Calculated properties

orthorhombic SrGdCuTe2Se [Cmcm] by r²SCAN+rVV10 → largest sphere-integrated spin magnetic moment 6.99 μ_B, avg. spin splitting (VBM − 1 eV to VBM) 0.011 eV, average spin splitting in the lowest 1 eV of unoccupied states 0.004 eV, relative energy of the lowest-lying non-altermagnetic spin structure (lowest altermagnet taken as zero) 0.0 meV per magnetic atom
orthorhombic Rb2Cu(CO3)2 [Fdd2] by r²SCAN+U → largest sphere-integrated spin magnetic moment 0.69 μ_B, avg. spin splitting (VBM − 1 eV to VBM) 0.018 eV, average spin splitting in the lowest 1 eV of unoccupied states 0.001 eV, relative energy of the lowest-lying non-altermagnetic spin structure (lowest altermagnet taken as zero) 0.0 meV per magnetic atom
monoclinic MnAu2Zn2 [C2/m] by r2SCAN meta-GGA → largest sphere-integrated spin magnetic moment 4.12 μ_B
tetragonal LiCu2F6 [P42/mnm] by r2SCAN meta-GGA → largest sphere-integrated spin magnetic moment 1.07 μ_B, relative energy of the lowest-lying non-altermagnetic spin structure (lowest altermagnet taken as zero) -68 meV per magnetic atom